DFT-r2SCAN gives LuY2Pt (P21/c) a formation energy from the elements of -0.76 eV per atom.
DFT-r2SCAN predicts that CuBe2B (Fm-3m) has a mean atomic volume of 8.1 Å³ per atom.
r2SCAN+rVV10 gives Li5Ho3(CN2)7 (C2/m) an incompressibility of 57 GPa.
PET-OMAD-S (machine-learned potential) gives AgGaTe2 (I-42d) (remark: without LO-TO splitting) a highest optical phonon frequency at Γ of 199 1/cm.
r2SCAN+rVV10 gives KPbLaF6 (P-6) a D_calc of 6.04 g/cm3, a decomposition energy ΔE_d (compound minus competing phases) of -6 meV per atom and an E_coh of 5.09 eV per atom.
PET-OMat-S (machine-learned potential) gives TiAgAl2 (P-6m2) a mean atomic volume of 16.6 Å³ per atom.
DFT-PBE gives antifluorite Na2S (Fm-3m) ((001) biaxial strain, ε = +1%) a softest optical mode frequency at q = 0 (negative if unstable) of 177.6 1/cm, an average high-frequency dielectric constant of 3.490, a mean long-wavelength refractive index of 1.868 and an optical anisotropy Δn (n_e − n_o) of 0.000.
RPBE+D3+U predicts that a freestanding sheet of ZnCl2 (R-3m) (2L) has a cleavage energy of 0.19 J/m^2.
DFT-r2SCAN predicts that MoPoTe (Pnma) (remark: without LO-TO splitting) has a highest optical phonon frequency at Γ of 278 1/cm.
DFT-r2SCAN predicts that Na2HfF6 (P-31m) has a high-frequency relative permittivity of 2.00, a lowest zone-centre optical mode frequency of 84 1/cm and a highest Γ-point phonon frequency including LO–TO splitting of 589 1/cm.
r2SCAN+rVV10 gives Tl3AgTe2 (P21/c) a net magnetization of 0.00 μB/atom.
DFT-r2SCAN gives InGa3Se6 (P1) a mean atomic volume of 26.7 Å³ per atom.